Calculated properties

## Al10MgLi8O20 (P-1, #2)
DFT-r2SCAN results
unit-cell volume (39 atoms): 321.8 Å³

## BiLaCaSrO6 (Pc, #7)
r²SCAN+rVV10 results
unit-cell volume: 294.8 Å³
number of formula units Z: 2